Calculated properties

Formula, Symmetry, Functional, Result, lab value
AcVO3, "Imma, No. 74", r2SCAN+U shifted to the HSE06 gap, refractive index na at 589 nm 2.50; index of refraction for b-polarized light (589 nm) 2.19; c-axis refractive index at 589 nm 2.56, -
ordered Cs0.5Na0.5MgSb, "P4mm, No. 99", r2SCAN+rVV10 shifted to the HSE06 gap, n(E ⊥ c) at 589 nm 3.29; c-axis refractive index at 589 nm 3.43, -
ordered Ba0.4Sr0.6Nb2O6, "P1, No. 1", r2SCAN shifted to the HSE06 gap, principal refractive index at 589 nm (axis inclined 47° to c) 2.17; refractive index at 589 nm in a direction 25° from the a axis 2.25; principal refractive index at 589 nm (axis inclined 43° to c) 2.26, -
ZrTiO4, I41/a, r2SCAN shifted to the HSE06 gap, n(E ⊥ c) at 589 nm 2.34; c-axis refractive index at 589 nm 2.17, "ZrTiO4 (Pbcn): refractive index = 2.2 (film, at 500 nm)"
LiBa3IrO6, "C2/c, No. 15", r2SCAN shifted to the HSE06 gap, index of refraction for b-polarized light (589 nm) 1.95; refractive index at 589 nm normal to the ab plane 2.10; refractive index na at 589 nm 2.63, -
C12H10Cu2N4O8, "P21/c, No. 14", r2SCAN+rVV10 shifted to the HSE06 gap, index of refraction for b-polarized light (589 nm) 1.76; principal refractive index at 589 nm (axis inclined 18° to c) 1.82; refractive index at 589 nm in a direction 43° from the a axis 1.96, -
C11H9BrN2O2, "P-1, No. 2", r2SCAN+rVV10 shifted to the HSE06 gap, principal refractive index at 589 nm (axis inclined 52° to c) 1.51; refractive index at 589 nm in a direction 34° from the a axis 1.96; 589 nm refractive index along an indicatrix axis inclined at 40° to b 2.15, -
Mg3NpZr2N6, "C2/m, No. 12", r2SCAN shifted to the HSE06 gap, index of refraction for b-polarized light (589 nm) 2.73; principal refractive index at 589 nm (axis inclined 37° to c) 2.72; refractive index at 589 nm in a direction 48° from the a axis 3.07, -
SrHF (strontium hydride fluoride), "P4/nmm, No. 129", r2SCAN shifted to the HSE06 gap, n(E ⊥ c) at 589 nm 1.65; c-axis refractive index at 589 nm 1.62, -
layered double perovskite Cs4CdSb2Cl12, -, r2SCAN+rVV10 shifted to the HSE06 gap, n(E ⊥ c) at 589 nm 1.98; c-axis refractive index at 589 nm 1.97, -
NaGdPd2F8, "I422, No. 97", r2SCAN shifted to the HSE06 gap, n(E ⊥ c) at 589 nm 1.64; c-axis refractive index at 589 nm 1.72, -
ZnFeO(PO4), "Cc, No. 9", r2SCAN+U shifted to the HSE06 gap, refractive index at 589 nm normal to the bc plane 1.80; index of refraction for b-polarized light (589 nm) 1.89; c-axis refractive index at 589 nm 2.01, -
LuTiO3, "Pnma, No. 62", r2SCAN+U shifted to the HSE06 gap, refractive index na at 589 nm 2.50; index of refraction for b-polarized light (589 nm) 2.26; c-axis refractive index at 589 nm 2.49, -
ordered Cs0.5Rb0.5CuF4, "I-4, No. 82", r2SCAN shifted to the HSE06 gap, n(E ⊥ c) at 589 nm 1.72; c-axis refractive index at 589 nm 1.43, -
Cs2CuBr7, "I4/mmm, No. 139", r2SCAN+rVV10 shifted to the HSE06 gap, n(E ⊥ c) at 589 nm 0.96; c-axis refractive index at 589 nm 2.98, -
TiP2S6, R3, r2SCAN+rVV10 shifted to the HSE06 gap, n(E ⊥ c) at 589 nm 3.55; c-axis refractive index at 589 nm 3.05, -
Na4OsH6, "R-3c, No. 167", r2SCAN shifted to the HSE06 gap, n(E ⊥ c) at 589 nm 1.93; c-axis refractive index at 589 nm 1.96, -
ZnAl2B28, "P1, No. 1", r2SCAN shifted to the HSE06 gap, principal refractive index at 589 nm (axis inclined 37° to c) 3.30; refractive index at 589 nm in a direction 17° from the a axis 3.38; 589 nm refractive index along an indicatrix axis inclined at 22° to b 3.42, -
K3Na3VBr8, "R-3m, No. 166", r2SCAN+U+rVV10 shifted to the HSE06 gap, n(E ⊥ c) at 589 nm 1.68; c-axis refractive index at 589 nm 1.69, -
BiZnCrO5, "P21/c, No. 14", r2SCAN+U shifted to the HSE06 gap, refractive index at 589 nm normal to the bc plane 2.43; c-axis refractive index at 589 nm 2.85; index of refraction for b-polarized light (589 nm) 3.41, -
Cs2Sc2USe6, "C2/m, No. 12", r2SCAN+rVV10 shifted to the HSE06 gap, refractive index at 589 nm normal to the ab plane 2.19; 589 nm refractive index along an indicatrix axis inclined at 18° to b 2.42; refractive index at 589 nm in a direction 18° from the a axis 2.43, -
SrPaUS6, "P-31c, No. 163", r2SCAN+rVV10 shifted to the HSE06 gap, n(E ⊥ c) at 589 nm 2.62; c-axis refractive index at 589 nm 2.34, -
Sm3Si2O8Cl, "Pnma, No. 62", r2SCAN shifted to the HSE06 gap, refractive index na at 589 nm 1.82; index of refraction for b-polarized light (589 nm) 1.83; c-axis refractive index at 589 nm 1.83, -
(N2H6)(HPO3F)2, C2/c, r2SCAN+rVV10 shifted to the HSE06 gap, refractive index at 589 nm normal to the bc plane 1.46; c-axis refractive index at 589 nm 1.52; index of refraction for b-polarized light (589 nm) 1.53, -
K2MnBr5, I4mm, r2SCAN+U+rVV10 shifted to the HSE06 gap, n(E ⊥ c) at 589 nm 1.25; c-axis refractive index at 589 nm 1.47, -
Tl2Ge2Se5, "C2/c, No. 15", r2SCAN+rVV10 shifted to the HSE06 gap, refractive index at 589 nm in a direction 12° from the a axis 3.12; index of refraction for b-polarized light (589 nm) 3.14; principal refractive index at 589 nm (axis inclined 29° to c) 3.26, -
LaY3Sc4O12, "Pm, No. 6", r2SCAN shifted to the HSE06 gap, index of refraction for b-polarized light (589 nm) 2.01; principal refractive index at 589 nm (axis inclined 21° to c) 2.05; refractive index at 589 nm in a direction 21° from the a axis 2.06, -
Ba3Al2N4, "Pnna, No. 52", r2SCAN shifted to the HSE06 gap, refractive index na at 589 nm 2.50; index of refraction for b-polarized light (589 nm) 2.48; c-axis refractive index at 589 nm 2.54, -
BiAuBr6, "P-1, No. 2", r2SCAN+rVV10 shifted to the HSE06 gap, "n (λ = 589 nm, E nearly ⊥ ab) 2.26; refractive index at 589 nm in a direction 5° from the a axis 2.87; 589 nm refractive index along an indicatrix axis inclined at 25° to b 3.10", -
Li4MnGeO6, C2, r2SCAN+U shifted to the HSE06 gap, "refractive index at 589 nm normal to the ab plane 1.99; n(589 nm, E nearly ⊥ ac) 2.10; refractive index at 589 nm in a direction 6° from the a axis 2.11", -
Cr3Ti(PO4)6, "P1, No. 1", r2SCAN+U shifted to the HSE06 gap, "refractive index at 589 nm in a direction 8° from the a axis 1.40; 589 nm refractive index along an indicatrix axis inclined at 25° to b 1.56; n (λ = 589 nm, E nearly ⊥ ab) 1.74", -
AgCd2GaS4, "Pmn21, No. 31", r2SCAN shifted to the HSE06 gap, refractive index na at 589 nm 2.51; index of refraction for b-polarized light (589 nm) 2.51; c-axis refractive index at 589 nm 2.52, -